Calculated properties

[HSE] SnGe7 (space group P-4m2, #115): lowest zone-center optical phonon frequency (negative if imaginary) = 58.65 cm-1
[LDA] Sn2GeSSe5 (space group P3m1): B_0 = 39 GPa
[r²SCAN+rVV10] Cu4AuPO4 (space group P-1): V/N = 11.7 Å3/atom
[r²SCAN] Au4ZrMg2Y (space group P4/mmm, #123): width of the photon-energy range with hyperbolic dispersion = 0.00 eV, average interband contribution to Im(ε) in the 800–2500 nm range = 28
[HSE] Fe5Co3Ca2Sr6O24 (space group P2, #3): maximum absolute local magnetic moment on Fe (atomic-sphere integration) = 3.46 Bohr magnetons, maximum absolute local magnetic moment on Co (atomic-sphere integration) = 2.64 Bohr magnetons, maximum absolute local magnetic moment on O (atomic-sphere integration) = 0.20 Bohr magnetons
[r²SCAN] Bi2GaZr3Hf3 (space group P-62m, #189): volume-normalised absorption cross-section of a small spherical particle in water over 400–700 nm = 14 μm²/μm³, volume-normalised absorption cross-section of a small spherical particle in water over 700–1350 nm = 4.0 μm²/μm³
[PET-OMAD-S (machine-learned potential)] Al5InSb6 (space group C222, #21) (remark: without LO-TO splitting): ω_max(Γ) = 328 cm-1
[r²SCAN+rVV10] SiN:H glass (67 at.% Si, 10 at.% N and 23 at.% H, 2.330 g/cm3) (remark: a learned potential made the glass): 300 K min. thermal conductivity (Cahill-Pohl) = 1.2 W m⁻¹ K⁻¹, Cahill-Pohl minimum thermal conductivity at high temperature = 1.5 W m⁻¹ K⁻¹, longitudinal acoustic velocity = 7.50 km s⁻¹, transverse sound velocity v_t = 4.18 km s⁻¹
[r²SCAN] AlIr2NiZr3Mg2 (space group Amm2, #38): absolute value of the nuclear quadrupole coupling constant of nickel = 8.23 MHz, highest nuclear quadrupole resonance frequency of nickel = 4.43 MHz, V_zz at the Al nucleus = -0.48 ×10²¹ V/m², absolute value of the nuclear quadrupole coupling constant of aluminum = 1.71 MHz, highest nuclear quadrupole resonance frequency of aluminum = 0.509 MHz
[r²SCAN] Hf3CoNi2Al3 (space group P-62m): average QTAIM atomic volume of Hf = 14.2 Å^3, average QTAIM atomic volume of Co = 24.6 Å^3, average QTAIM atomic volume of Ni = 21.5 Å^3, average QTAIM atomic volume of Al = 9.4 Å^3
[r²SCAN+rVV10] film of Fm-3m YP(100) on P41212 SiO2(001): minimum atom–atom distance between film and substrate = 2.08 Å
[r²SCAN] Zn2PtMgBa (space group Imm2, #44): interband contribution to ε_2 at 0.5 eV = 82, interband contribution to ε_2 at 0.75 eV = 71, interband contribution to ε_2 at 1 eV = 49, interband contribution to ε_2 at 1.25 eV = 29, interband contribution to ε_2 at 1.5 eV = 20, interband contribution to ε_2 at 2 eV = 10